Computed values

compound  symmetry  case  functional  result
YPd3(100) [Pm-3m] deposited on AgScSe2(0001) [P-3m1]  -  -  r²SCAN+rVV10  d_min (film–substrate) 2.65 Å; interface dipole potential 0.96 eV
GeSe2F5  C2/m, monoclinic  -  r²SCAN+rVV10  stiffness coefficient c11 29.0 GPa; stiffness coefficient c12 11.4 GPa; stiffness coefficient c13 19.0 GPa; stiffness coefficient c22 211 GPa; stiffness coefficient c23 18.9 GPa; stiffness coefficient c33 50.5 GPa
Mn5Si3  I4/mcm, tetragonal  -  r2SCAN meta-GGA  shortest Si–Si distance 2.40 Å; nearest-neighbour Mn–Si distance 2.41 Å
Ca5Cu2N4  P4/ncc, tetragonal  -  r²SCAN shifted to the HSE06 gap  calculated absorption onset relative to the band gap 0.06 eV; direct absorption edge (α = 10 μm⁻¹) 2.49 eV; α_dir(589 nm) 4.4 per μm; limiting efficiency of a 0.5-micrometre-thick solar cell based on the direct absorption spectrum 31.3 %
Ni4Cu3Zn  I4/mmm, tetragonal  substitutional aluminum impurity at the zinc site (AlZn), 1 in 4  MACE-MPA-0 (machine-learned potential)  substitution energy E_sub -1.21 eV
Pd2IrTe4  C2/m, monoclinic  -  r2SCAN meta-GGA  resistivity–mean free path product along the worst axis 27.2 ×10⁻¹⁶ Ω m²
SrHoCuS3  Cmcm, orthorhombic  -  r2SCAN meta-GGA  nearest-neighbour Cu–S distance 2.32 Å; nearest-neighbour Ho–S distance 2.72 Å; nearest-neighbour Sr–S distance 2.98 Å
LaNi2Si2  P4/nmm  -  r2SCAN meta-GGA  imaginary part of the interband dielectric function at 3 eV 11; imaginary part of the interband dielectric function at 5 eV 10
Zn0.5Cd0.25Mg0.25S0.25Se0.4375Te0.3125–InP heterointerface, (110) orientation, at the in-plane lattice constant of InP  -  -  HSE06 with spin–orbit coupling  VBO (Zn0.5Cd0.25Mg0.25S0.25Se0.4375Te0.3125 relative to InP) -0.327 eV; calculated energy gap of Zn0.5Cd0.25Mg0.25S0.25Se0.4375Te0.3125 1.964 eV; calculated energy gap of InP 1.384 eV
C11H6ClMnO4S  P-1, triclinic  -  r²SCAN+rVV10  ΔEf -0.34 eV atom⁻¹
Sc5Sn3  P6_3/mcm, hexagonal  -  vdW-DF3-opt2  ΔEf -0.72 eV atom⁻¹
Sn3AsTeS  P2_1/m, monoclinic  -  r²SCAN+rVV10  V/N 30.6 Å³/atom